Computed values

Task: estimate the PBEsol result for Zr2PtGe2 [C2/m].
Answer: unit cell volume 355.2 Å³ and number of formula units Z 4

Q: What does SevenNet-l3i5 (machine-learned potential) give for ZrVNi2Ge4 [P4mm]?
A: The unit cell volume is 119.7 Å³ and the number of formula units Z is 1.

Q: What does PBE give for BiGaPAs [P3m1]?
A: The unit cell volume (4 atoms) is 114.4 Å³.

Task: estimate the r2SCAN result for Nb2Ir3Ru3 [P-3m1].
Answer: unit cell volume (16 atoms) 234.7 Å³

Task: estimate the PET-OMat-S+D3(BJ) (machine-learned potential) result for WMoS2Se2 [Cm].
Answer: unit cell volume 447.9 Å³ and number of formula units Z 4

Task: estimate the r2SCAN result for Y2Pt3Si [P21/c].
Answer: unit cell volume (Z = 4) 461.5 Å³

Q: What does WC give for GeSe2 [P3121]?
A: The unit cell volume (Z = 3) is 240.0 Å³.

Q: What does PBEsol give for Ta3CuAu2Zn6 [Cmmm]?
A: The unit cell volume (Z = 2) is 358.9 Å³.

Task: estimate the r2SCAN result for LaAu2 [P6/mmm].
Answer: unit cell volume (3 atoms) 72.68 Å³ and volume per atom 24.23 Å³

Q: What does r²SCAN+rVV10 give for CaCu2SnGeTe4 [P1]?
A: The unit cell volume (Z = 2) is 498.2 Å³.

Q: What does r²SCAN+D3(BJ) give for Cd2SnMgO4 [P4mm]?
A: The unit cell volume (8 atoms) is 112.0 Å³ and the volume per atom is 14.00 Å³.

Q: What does PBE+D3(BJ) give for cubic AlP?
A: The unit cell volume is 162.1 Å³ and the number of formula units Z is 4.

Task: estimate the PBE result for AgCuS [Cmcm].
Answer: unit cell volume (12 atoms) 230.0 Å³

Q: What does r2SCAN give for PdGe3P4 [I-42m]?
A: The unit cell volume is 319.2 Å³ and the number of atoms in the cell is 16.

Task: estimate the PBEsol result for Ti3CN2 [Immm].
Answer: unit cell volume 113.8 Å³, number of atoms in the cell 12 and volume per atom 9.483 Å³

Q: What does PBEsol give for cubic perovskite LaAlO3?
A: The unit cell volume is 53.63 Å³, the number of formula units Z is 1 and the volume per atom is 10.73 Å³.

Q: What does HSE06 give for AgCuCdSnSe2S2 [P1]?
A: The unit cell volume (Z = 1) is 198.0 Å³.

Q: What does r²SCAN+SOC give for ZnCuAg4 [C2/m]?
A: The unit cell volume (Z = 2) is 189.1 Å³.

Task: estimate the r²SCAN+rVV10 result for Rb2Hg2CdSe4 [C2/m].
Answer: unit cell volume (Z = 2) 525.8 Å³

Q: What does SevenNet-0 (machine-learned potential) give for Y2TaNbO8 [P1]?
A: The unit cell volume (12 atoms) is 148.4 Å³ and the volume per atom is 12.37 Å³.

Q: What does PBEsol give for CsCl-type CoFe?
A: The unit cell volume is 22.18 Å³ and the number of atoms in the cell is 2.

Q: What does GFN1-xTB (tight binding) give for SiGe2C [P-4m2]?
A: The unit cell volume (Z = 1) is 71.83 Å³.

Task: estimate the rev-vdW-DF2 result for WMoSe2Te2 [P3m1].
Answer: unit cell volume 137.0 Å³ and number of formula units Z 1

Q: What does r²SCAN-L give for CsRbZn2Bi2 [P4mm]?
A: The unit cell volume (6 atoms) is 207.8 Å³.

Task: estimate the rev-vdW-DF2 result for CaIrSn2 [Immm].
Answer: unit cell volume (32 atoms) 759.7 Å³

Q: What does r²SCAN+rVV10 give for WRhNi2 [P4/mmm]?
A: The unit cell volume is 49.71 Å³ and the number of atoms in the cell is 4.

Task: estimate the HSE06 result for MgScWO4 [Imma].
Answer: unit cell volume (Z = 4) 316.1 Å³ and volume per atom 11.29 Å³

Task: estimate the r²SCAN+U result for Zn2NpO2(PO4)2 [C2/m].
Answer: unit cell volume (Z = 2) 381.3 Å³

Q: What does PET-OMat-S (machine-learned potential) give for Sr2MgSe3 [Immm]?
A: The unit cell volume is 334.7 Å³ and the number of formula units Z is 2.

Q: What does PBEsol give for Mg2SnGeN4 [Pc]?
A: The unit cell volume (16 atoms) is 205.2 Å³ and the volume per atom is 12.82 Å³.

Q: What does r2SCAN give for Pd5InSb [P4/mmm]?
A: The unit cell volume (7 atoms) is 121.4 Å³.

Task: estimate the SevenNet-l3i5 (machine-learned potential) result for LiSr2RuO6 [I4/m].
Answer: unit cell volume 246.2 Å³ and number of atoms in the cell 20